Simulation summary

Calculations on TaZrScO$_6$ (space group P-31c, No. 163) (cell parameters taken from ScTiTaO$_6$) with TPSS yield a calculated electronic band gap of 3.61 eV.
With DFT-r2SCAN, we obtain for SnSc$_8$S$_4$ (space group I4/m, No. 87) a calculated electronic band gap of 0.00 eV.
With DFT-HSE06, we obtain for SnHgCs$_2$S$_4$ (space group C2, No. 5) a calculated electronic band gap of 2.87 eV.
Calculations on Li2TlBiBr6 (space group R-3) with DFT-HSE06 yield a calculated electronic band gap of 3.50 eV.
With r2SCAN+U, we obtain for PuRb$_2$O$_4$ (space group I4/mmm, No. 139) a calculated electronic band gap of 1.13 eV.
Calculations on OsAg$_3$I$_2$F$_6$ (space group C2/m, No. 12) with DFT-HSE06 yield a calculated electronic band gap of 1.95 eV.
With HSE12, we obtain for the (010) surface of BaI$_4$ (space group P-1, No. 2) (15.7 Å thick film) a calculated electronic band gap of 2.56 eV.
With HSE06 with spin-orbit coupling, we obtain for LiTl2CuSiTe4 (space group Ima2) a calculated electronic band gap of 0.51 eV.